[DFT-r2SCAN] Al5P3Se3 (Pmm2), at 600 K: median mean free path Λ of thermal energy carriers = 29 nm, median vg (heat carriers) = 2.6 km/s, median relaxation time τ of the heat carriers = 12 ps
[DFT-r2SCAN] BaBiAsO6 (P312), at 300 K: median mean free path Λ of thermal energy carriers = 24 nm, median vg (heat carriers) = 2.3 km/s, median relaxation time τ of the heat carriers = 11 ps
[r²SCAN+U] VO2(M1) (P21/c), at 300 K: median mean free path Λ of thermal energy carriers = 4.5 nm, median vg (heat carriers) = 4.1 km/s, median relaxation time τ of the heat carriers = 1.2 ps
[r²SCAN+rVV10] Ge2Se3 (R-3m), at 300 K: median mean free path Λ of thermal energy carriers = 9.4 nm, median vg (heat carriers) = 2.0 km/s, median relaxation time τ of the heat carriers = 4.5 ps